- CuHfF6 [Fm-3m]: r²SCAN magnetisation 0.091 T
- Ba6P2NSe [P21/c]: r2SCAN+rVV10 magnetisation 0.033 T, spin polarisation at Fermi level 86 %
- Cs2CrSe3 [Cmcm]: r2SCAN+rVV10 magnetisation 0.12 T, spin polarisation at Fermi level 100 %
- Rb4RhSbBr12 [P4/mmm]: r2SCAN+rVV10 magnetisation 0.002 T